Calculated properties

According to r²SCAN+rVV10, La2BaSe4 [I-42d, #122] has a mean phonon frequency (Ba) of 102 cm-1, a mean phonon frequency (La) of 101 cm-1 and a mean phonon frequency (Se) of 128 cm-1.

According to r²SCAN, disilicon dinitride oxide [Cmc21, #36] has a mean phonon frequency (Si) of 563 cm-1, a mean phonon frequency (O) of 521 cm-1 and a mean phonon frequency (N) of 700 cm-1.

At the r²SCAN level, K3B12H12Br [R-3m, #166] shows a mean phonon frequency (K) of 80 cm-1, a mean phonon frequency (B) of 722 cm-1, a mean phonon frequency (H) of 1386 cm-1 and a mean phonon frequency (Br) of 71 cm-1.

At the r²SCAN level, TiBiSbO6 [P312, #149] shows a mean phonon frequency (Bi) of 83 cm-1, a mean phonon frequency (Ti) of 303 cm-1, a mean phonon frequency (Sb) of 229 cm-1 and a mean phonon frequency (O) of 428 cm-1.